{"formula": "AsCuGa2O6", "sg": "C2/c, no. 15", "xc": "HSE06 hybrid DFT", "formation energy [eV per atom]": -1.50}
{"formula": "F4Mg10O14Si3", "sg": "Pnnm, no. 58", "xc": "r2SCAN meta-GGA", "formation energy [eV per atom]": -3.19}
{"formula": "Cu2HgLaSi", "sg": "I4mm, no. 107", "xc": "HSE06 hybrid DFT", "formation energy [eV per atom]": -0.42}
{"formula": "La3PtGa3", "sg": "Imm2", "xc": "r2SCAN meta-GGA", "formation energy [eV per atom]": -0.83}